According to r²SCAN+rVV10, InIrSe3 (R-3) has a mean Bader basin volume (In) of 18.0 Å³, a mean Bader basin volume (Ir) of 17.8 Å³ and a mean Bader basin volume (Se) of 28.4 Å³. According to r²SCAN, MgRhCuZn (F-43m) has a nearest neighbours (Mg–Cu) of 2.61 Å, a nearest neighbours (Mg–Rh) of 2.61 Å and a nearest neighbours (Rh–Zn) of 2.61 Å. At the r²SCAN level, YPd5Te (P4/mmm) shows a shear modulus of 35.1 GPa, a Young's modulus of 96.5 GPa, a Poisson ratio of 0.37, a density of 9.69 g/cm³, a hydrostatic bulk modulus of 128 GPa and a universal anisotropy index of 1.2. According to r²SCAN, LiSCN (Pnma) has a hole density of states mass of 2.5 m_e, an effective density of valence states at 300 K of 1e+20 per cm³ and a distance to the next valence band of 0.00 eV. According to r²SCAN, LaGdNi4In2 (Pmm2) has an energy of formation of -0.43 eV per atom. According to r²SCAN+SOC, HfZrCN (P4mm) has a density of states within about 0.4 eV of the Fermi level of 0.228 states/eV per atom. At the r²SCAN level, Ta3Pt5 (P4/mmm) shows an interband ε2 (3 eV) of 23 and an interband ε2 (5 eV) of 14. At the r²SCAN level, MgCuGa (P-62m) shows a resistivity times mean free path along worst axis of 14.6 ×10⁻¹⁶ Ω m².